Task: estimate the GFN1-xTB (tight binding) result for rocksalt InAs (Fm-3m, no. 225) (+1% biaxial strain in the (001) plane).
Answer: lowest optical phonon at the zone centre (negative if imaginary) 191.8 cm⁻¹

Task: estimate the r2SCAN+rVV10 result for C8H10Cl2O2Ru (P-1).
Answer: bulk modulus 16 GPa

Q: What does r2SCAN shifted to the HSE06 gap give for Li8Ta2O9 (P-1, no. 2)?
A: The refractive index at long wavelengths is 1.86, the electronic permittivity is 3.45, the refractive index at 589 nm is 1.89, the birefringence at long wavelengths is 0.022, the birefringence at 589 nm is 0.025 and the Abbe number is 40.

Q: What does r2SCAN give for Zr2NbPt (P4/mmm, no. 123)?
A: The interband ε2 (0.5 eV) is 114, the interband ε2 (0.75 eV) is 63, the interband ε2 (1 eV) is 45, the interband ε2 (1.25 eV) is 39, the interband ε2 (1.5 eV) is 36 and the interband ε2 (2 eV) is 25.

Task: estimate the r2SCAN result for La4Ge2N (Cmce, no. 64).
Answer: interband ε2 (0.5 eV) 13, interband ε2 (0.75 eV) 11, interband ε2 (1 eV) 15, interband ε2 (1.25 eV) 15, interband ε2 (1.5 eV) 15 and interband ε2 (2 eV) 13

Task: estimate the r2SCAN result for MnRuIr2 (P4/mmm).
Answer: elastic constant (C11) 408 GPa, elastic constant (C12) 177 GPa, elastic constant (C13) 194 GPa, elastic constant (C33) 436 GPa, elastic constant (C44) 207 GPa and elastic constant (C66) 217 GPa

Q: What does HSE06 give for sulfur on the boron site (S_B) in Tl3BS3 (P2_1/m, no. 11)?
A: The transition level above valence band (+1/-1) is 1.01 eV and the transition level below conduction band (+1/-1) is 0.75 eV.

Task: estimate the r2SCAN+rVV10 result for ZrS3 monolayer in contact with As (01-12).
Answer: unrelaxed work of separation 0.336 J/m², spacing 3.289 Å, work function of the contact 4.458 eV and change of vacuum level on adding the sheet 0.345 eV

Q: What does r2SCAN give for Ti2Ta3V3 (Immm, no. 71) (at 10 GPa)?
A: The density of states within about 0.2 eV of the Fermi level is 1.400 states/eV per atom.

Task: estimate the r2SCAN result for Sc2P3N7 (P-42_1m, no. 113) (remark: signs depend on the cell's orientation).
Answer: electrons' part of the Pockels coefficient (r63) 0.12 pm/V and electrons' part of the Pockels coefficient (r41) 0.12 pm/V

Task: estimate the r2SCAN result for Ti2N2F (C2/m, no. 12).
Answer: volume 10.9 Å³/atom

Q: What does r2SCAN give for Y2MgZn4 (C2/m)?
A: The volume is 19.9 Å³/atom.

Q: What does r2SCAN+U give for Sr4Mn3O10 (Cmce, no. 64)?
A: The mean phonon frequency (Sr) is 130 cm-1, the mean phonon frequency (Mn) is 349 cm-1 and the mean phonon frequency (O) is 415 cm-1.

Q: What does r2SCAN give for MnRuRh6 (P4/mmm, no. 123)?
A: The log moment slope with log volume is 0.67 and the hydrostatic bulk modulus is 253 GPa.

Q: What does PET-OMat-S+D3(BJ) (machine-learned potential) give for Li2CdSnS3Se (Cm, no. 8)?
A: The volume is 22.8 Å³/atom.

Q: What does r2SCAN with spin–orbit coupling give for ZnWN2 (P6_3mc, no. 186) (remark: The undoped crystal's own electrons and holes change the coefficient by 10 μV/K or more up to 10¹⁹ per cm³ at 300 K, up to 10²⁰ at 600 K and up to 10²⁰ at 900 K, and the second set's often at heavier doping and lower temperature too. Those values, of which some even have their sign reversed, hang on the overlap, and on giving electrons and holes the same relaxation time. r2SCAN can close a real gap. HSE06 gives these bands a gap of 0.35 eV)?
A: The undoped Seebeck coefficient (a, 300 K) is -34 μV/K, the undoped Seebeck coefficient (a, 600 K) is -43 μV/K, the undoped Seebeck coefficient (a, 900 K) is -44 μV/K, the undoped Seebeck coefficient (c, 300 K) is -93 μV/K, the undoped Seebeck coefficient (c, 600 K) is -122 μV/K and the undoped Seebeck coefficient (c, 900 K) is -122 μV/K.